DFT-r2SCAN run on orthorhombic Ca5Mg2Ga2 (space group Cmce) finished: nearest neighbours (Ga–Ga) = 2.47 Å, nearest neighbours (Ca–Ga) = 3.15 Å, nearest neighbours (Ca–Mg) = 3.41 Å
DFT-r2SCAN run on cubic Fe3Sb (space group Fm-3m) finished: states at the Fermi level per eV per atom of its element (Fe 3d) = 0.79, states at the Fermi level per eV per atom of its element (Sb 5s) = 0.036, states at the Fermi level per eV per atom of its element (Sb 5p) = 0.23
DFT-r2SCAN run on tetragonal NbPt4 (space group I4/m) finished: lowest optical phonon at the zone centre (negative if imaginary) = 97.21 cm⁻¹
DFT-PBEsol run on monoclinic AuAg2In4 (space group C2/m) finished: lowest optical phonon at the zone centre (negative if imaginary) = 47.47 cm⁻¹
r2SCAN+rVV10 with HSE06 band edges run on Pm-3m RuAl(110) on P-3m1 Nd2O3(0001) (remark: this method failed a lab check: a barrier's change between two metals on one substrate; 4f levels left out) finished: electron barrier = 1.58 eV, hole barrier = 3.69 eV
DFT-r2SCAN run on orthorhombic RbPb2F5 (space group Immm) finished: energy of formation = -2.60 eV/atom
DFT-r2SCAN run on orthorhombic Na2PdSe2 (space group Cmc21), at 300 K finished: lattice thermal conductivity (a) = 3.5 W/(m K), lattice thermal conductivity (b) = 0.81 W/(m K), lattice thermal conductivity (c) = 0.68 W/(m K)
r2SCAN+rVV10 with HSE06 band edges run on 2D heterostructure SrFI/MoxW1−xS2 (x = 0.5) (remark: this method failed a lab check: barrier for holes) finished: hole barrier from the lower sheet into the upper = 1.16 eV